Computed values

compound & symmetry & method & computed onset above band gap [eV] & onset of direct absorption at 10 per μm [eV] & direct absorption at 589 nm [per μm] & efficiency of an ideal solar cell 0.5 μm thick by direct absorption [%] \\
\hline
silver hafnium telluride Ag$_2$HfTe$_3$ & C2/m & r2SCAN+rVV10 shifted to the HSE06 gap & 0.24 & 1.71 & 19 & 26.0 \\